LaO (I-43m) was studied in r2SCAN+D3(BJ)-ATM, where its cell volume (16 atoms) equals 414.7 Å³ and its volume per atom equals 25.92 Å³. Within r2SCAN meta-GGA, YNiSn<sub>3</sub> (Pbcm) is found to have a unit cell volume of 451.4 Å³ and a number of atoms in the cell of 20. Within r2SCAN meta-GGA, Ca3Ga3Al (Imm2) is found to have a unit cell volume of 344.5 Å³, a number of atoms in the cell of 14 and a volume per atom of 24.61 Å³. Within DFT-LDA, W<sub>2</sub>RuNi (P4/mmm) is found to have a unit cell volume of 53.83 Å³ and a number of atoms in the cell of 4. Within PET-OMAD-S (machine-learned potential), MgCdZnSe3 (Imm2) is found to have a cell volume V of 305.7 Å³ and a number of atoms in the cell of 12. Within MACE-MPA-0 (machine-learned potential), HfZr<sub>3</sub>NbN<sub>5</sub> (Imm2) is found to have a unit cell volume of 237.7 Å³ and a number of atoms in the cell of 20. Within r2SCAN meta-GGA, BaLa2O4 (Pnma) is found to have a conventional cell volume (Z = 4) of 502.9 Å³. Ta<sub>4</sub>IrCu<sub>3</sub> (Pmmm) was studied in SG4, where its volume of the unit cell equals 119.0 Å³, its number of atoms in the cell equals 8 and its volume per atom equals 14.87 Å³.